Calculated properties

Formula & Space group & System & Functional & Remark & Result \\
\hline
SnSrAg₂Cl₆ & No. 146 & - & rev-vdW-DF2 & - & volume 27.7 Å³/atom \\
AlGa₂In₃As₆ & No. 21 & - & evGW0@r2SCAN & - & theoretical band gap 0.97 eV \\
RuEu₂H₆ & No. 225 & - & r²SCAN & - & mean electron effective mass 1.10 m_e \\
ZrSrSe₃ & No. 62 & conduction-band electrons & HSE06 + SOC & - & Seebeck coefficient at 600 K (doping 1e+18 per cm³) -527 μV/K; Seebeck coefficient at 600 K (doping 1e+19 per cm³) -333 μV/K; Seebeck coefficient at 600 K (doping 1e+20 per cm³) -154 μV/K; Seebeck coefficient at 600 K (doping 1e+21 per cm³) -35 μV/K \\
AuCsBr₆ & No. 148 & - & PET-MAD-S 1.6 (machine-learned potential) & doubtful: the cell is unstable against strain in DFT & elastic constant C11 15.36 GPa; elastic constant C12 9.50 GPa; elastic constant C13 5.94 GPa; elastic constant C33 26.49 GPa; elastic constant C44 0.84 GPa \\
Sc₂BaF₈ & No. 12 & - & r²SCAN & without LO-TO splitting & highest zone-center phonon frequency 486 cm-1 \\
MoCaO₃ & No. 2 & - & HSE & - & sizes of the largest moments within atomic spheres (Mo) 1.50 μB \\
Cd3SiO5 & P4/nmm & N on O's site, site 8i at 0.25 0.56 0.3, in the growth that favours it most & r2SCAN with HSE06 band edges & - & formation energy with Fermi level in mid gap 3.45 eV \\
ErKO₂ & No. 166 & K vacancy defect & r2SCAN with HSE06 band edges & further charges may be stable & unpaired electrons (charge 0) 1; unpaired electrons (charge -1) 0.00 \\
CdZnSe (48.6% Cd) & No. 216 & statistically disordered mixed crystal & HSE & - & theoretical band gap 1.92 eV \\
AuIn2Sn2Sb & P2/c & 2 + 2 superlattice & r²SCAN & - & density 7.845 g/cm³; mean distance to the nearest neighbour 2.924 Å; lattice constant a 9.661 Å; lattice constant b 9.081 Å; lattice constant c 7.868 Å; β of the conventional cell 105.5 ° \\
V₂Mg₂O₇ & No. 2 & - & r²SCAN & - & depth of the self-trapped electron's level 1.76 eV; electron self-trapping energy 0.83 eV; self-trapping energy of an electron on a metal or metalloid 0.83 eV \\